First-principles data

| compound | symmetry | case | functional | remark | result |
|---|---|---|---|---|---|
| tetragonal ZnSnP$_{2}$(110)/cubic AlP(110) | - | - | HSE06 | not checked against measurements | valence-band offset (ZnSnP$_{2}$ minus AlP) 0.71 eV; conduction-band offset (ZnSnP$_{2}$ minus AlP) 0.17 eV |
| Au2CdGeTe4 | Amm2 | - | vdW-DF2 | - | DOS within ~0.4 eV of E$_{F}$ 0.454 states/eV per atom |
| Ba2SnS4 | P21/c | - | r2SCAN+rVV10 | - | isochoric specific heat capacity (298 K) 0.312 J g⁻¹ K⁻¹ |
| triclinic Ag$_{4}$Cu$_{8}$PtP$_{3}$S$_{16}$ | P1 | - | r2SCAN | - | mean atomic volume 18.7 A^3/atom |
| B1 sodium fluoride | - | - | PBEsol | - | average electron effective mass 0.56 m_0 |
| PbSe2 | Pa-3 | - | HSE06 | - | mean atomic volume 31.6 A^3/atom |
| ordered zincblende Si$_{0.5}$Ge$_{0.5}$ | - | H hopping between interstitial positions, charge state +1 | RPA+ on r2SCAN's orbitals | - | migration energy barrier for 3D percolation 0.63 eV |
| monoclinic yttrium indium sulfide Y$_{3}$In$_{5}$S$_{12}$ | P2$_{1}$/m | - | HSE06 | - | calculated min. direct gap 2.54 eV; calculated fundamental gap including spin–orbit effects 2.44 eV |